Compound  Space group  Case  Method  Remark  Result
MgNbRu2  P4/mmm, No. 123  -  r²SCAN  -  optical dielectric constant (real part, 633 nm) 14; imaginary part of the relative permittivity at 633 nm 26
Sn3IrS8  R-3m  -  r2SCAN+rVV10  -  average Bader charge of Sn 1.63 e; average Bader charge of Ir 0.69 e; average Bader charge of S -0.70 e
ilmenite-type calcium metastannate(10-14) surface  -  O-terminated, with 2 O beneath  r²SCAN  -  ESS − EV (filled surface states) 0.76 eV; scalar surface stress ½ Tr f (positive if tensile) 1.5 N/m
ThOTe (thorium oxide telluride)  P4/nmm, No. 129  -  r²SCAN  -  K0 35 GPa
BiSc2O2  I4/mmm, No. 139  -  r²SCAN  -  modulus of rigidity 35.6 GPa; modulus of elasticity 93.7 GPa; Poisson ratio (ν) 0.32; crystallographic density Dx 6.42 g/cm³; bulk modulus of elasticity 83.2 GPa; AU 2.4
molybdic anhydride-II  P2_1/m, No. 11  Bi_Mo defect, substituted fraction x = 1/8  DFT-LDA  doubtful: it includes the strain energy of another functional's geometry  energy of substitution 7.96 eV
Sr2Cu3Ge  R-3m, No. 166  -  r²SCAN  -  lowest ω_opt(Γ) (< 0 if imaginary) 52.31 cm-1
PuB12 (plutonium dodecaboride)  Fm-3m, No. 225  -  r²SCAN  -  magnetic moment 0.00 μB per atom
AlPoBr  P2_1/c, No. 14  600 K  r2SCAN+rVV10  -  median free path ℓ of the phonons that carry heat 7.0 nm; median group velocity of heat-carrying phonons 1.3 km/s; median lifetime of heat-carrying phonons 4.9 ps
MgLaNi2P2  P-3m1, No. 164  -  GGA-PBEsol  -  resistivity–mean free path product in the basal plane 15.28 10⁻¹⁶ Ω m²; out-of-plane (c-axis) ρλ product 14.02 10⁻¹⁶ Ω m²; VRH Poisson's ratio 0.285; longitudinal sound speed in the polycrystalline material 5.836 km/s; shear sound speed (polycrystalline) 3.199 km/s; Debye characteristic temperature from elastic data 425.2 K
HfZrTiPd4As4  Pm, No. 6  300 K  r²SCAN  metallic, and in good metals electrons carry most of the heat; the lattice part leaves out scattering by electrons, so may be too high  phonon thermal conductivity along the a axis 2.4 W m⁻¹ K⁻¹; κph ∥ b 3.1 W m⁻¹ K⁻¹; lattice part of the thermal conductivity along c 3.1 W m⁻¹ K⁻¹
TiNiSi-type YPdAl  -  -  r²SCAN  -  L* (CIELAB colour) 80; redness (a*) 0.00; CIELAB yellow-blue coordinate b* 4; C* (CIELAB color) 4
CsZn2(BO3)Cl2  R32, No. 155  300 K  r²SCAN  -  median group velocity of heat-carrying phonons 1.6 km/s
CsSeF6  R-3m  -  r2SCAN shifted to the HSE06 gap  -  ordinary refractive index at 589 nm 1.43; refractive index nc at 589 nm 1.40
ZrNiSi  Pnma, No. 62  n-type conduction  r2SCAN + SOC  The undoped crystal's own electrons and holes change the coefficient by 10 μV/K or more up to 10²¹ per cm³ at 300 K, up to 10²¹ at 600 K and up to 10²¹ at 900 K, and the second set's often at heavier doping and lower temperature too. Those values hang on the overlap, and on giving electrons and holes the same relaxation time. HSE06 gives these bands no gap  S (300 K, doping 1e+18 cm⁻³) -42 μV/K; S (300 K, doping 1e+19 cm⁻³) -43 μV/K; S (300 K, doping 1e+20 cm⁻³) -48 μV/K; S (300 K, doping 1e+21 cm⁻³) -60 μV/K
vertical SbI3/TiNBr heterostructure of monolayers  -  -  r2SCAN+rVV10 with HSE06 band edges  this method failed a lab check: barrier for holes  VBO (TiNBr − SbI3) -0.494 eV